First-principles data

According to rev-vdW-DF2, Bi2SbTe3 (P-3m1) (-4.5% uniaxial strain along [0001]) has a uniaxial stress, positive in tension of -1.522 GPa.